Calculated properties

Bi4MnFe3O12 (space group P1) / r2SCAN+U / unit cell volume: 251.0 Å³ / number of atoms in the cell: 20
hexagonal GdPd<sub>2</sub>In<sub>3</sub> (space group P6/mmm) / mBEEF / unit cell volume: 127.2 Å³ / number of atoms in the cell: 6
orthorhombic TaO<sub>2</sub>F (space group Pmma) / r2SCAN+rVV10 / unit cell volume (8 atoms): 118.9 Å³ / volume per atom: 14.86 Å³
monoclinic CuCrHfS<sub>4</sub> (space group P2<sub>1</sub>/m) / DFT-r2SCAN / unit cell volume: 271.6 Å³ / number of atoms in the cell: 14
monoclinic Sr<sub>2</sub>ZnMoO<sub>6</sub> (space group P2<sub>1</sub>/c) / DFT-r2SCAN / unit cell volume (Z = 2): 248.6 Å³ / volume per atom: 12.43 Å³
rhombohedral Si<sub>2</sub>CGe (space group R3m) / PET-OMat-S (machine-learned potential) / unit cell volume (hexagonal axes, Z = 3): 192.8 Å³
orthorhombic ordered In<sub>0.5</sub>Al<sub>0.5</sub>N (space group Pna2<sub>1</sub>) / DFT-HSE06 / unit cell volume: 202.4 Å³ / number of atoms in the cell: 16
B4P2AsSb (space group Amm2) / DFT-r2SCAN / unit cell volume (Z = 2): 218.6 Å³